First-principles data

We ran r²SCAN+D3(BJ)-ATM on Sb₄O₂S₂TeSe (Cm) and found that its cell volume (20 atoms) is 481.7 Å³.
When NbTi₃As₅ (C2/m) is calculated with r²SCAN+rVV10, the cell volume (36 atoms) is 650.2 Å³.
We ran PET-MAD-S 1.6 (machine-learned potential) on WTa₈ (I4/mmm) and found that its cell volume is 321.1 Å³ and its number of formula units Z is 2.
When Zr₂HfSr₃O₉ (P4/mmm) is calculated with PBEsol, the cell volume is 210.0 Å³ and the number of atoms in the cell is 15.
When ScSCl (Pmmn) is calculated with r²SCAN+rVV10, the cell volume is 137.9 Å³, the number of formula units Z is 2 and the volume per atom is 22.98 Å³.
We ran r²SCAN on Cu₂PtMgSc₄ (R-3m) and found that its cell volume (hexagonal axes) is 444.5 Å³ and its number of atoms in the cell is 24.
When BAlNSb (Pmm2) is calculated with PET-MAD-S 1.6 (machine-learned potential), the cell volume (4 atoms) is 58.65 Å³ and the volume per atom is 14.66 Å³.
We ran PET-OMat-S (machine-learned potential) on CrFe4Pd (F-43m) and found that its cell volume (24 atoms) is 300.3 Å³.
We ran revPBE on MoWN₂ (P3m1) and found that its cell volume (8 atoms) is 82.55 Å³.
We ran MACE-MPA-0 (machine-learned potential) on HgMn6Se7 (I-4m2) and found that its cell volume is 763.9 Å³ and its number of atoms in the cell is 28.
When Bi₄Sb₄SeS₅Te₆ (Pm) is calculated with PBE+D3(BJ), the cell volume is 569.6 Å³ and the number of formula units Z is 1.
When Fe4O3F5 (P-1) is calculated with r²SCAN+U, the cell volume (24 atoms) is 270.7 Å³.
We ran r²SCAN+U on VFe₃Li₄O₈ (Cmm2) and found that its cell volume is 569.6 Å³ and its number of atoms in the cell is 64.
When Zn₃MgO₄ (C2/m) is calculated with MACE-MPA-0 (machine-learned potential), the cell volume is 413.8 Å³ and the number of formula units Z is 4.
When Mo₂Ti₂SSe₇ (P3m1) is calculated with rVV10, the cell volume (12 atoms) is 259.8 Å³.
We ran PBEsol on ScCsCl₄ (R-3m) and found that its cell volume (hexagonal axes) is 510.4 Å³, its number of atoms in the cell is 18 and its volume per atom is 28.36 Å³.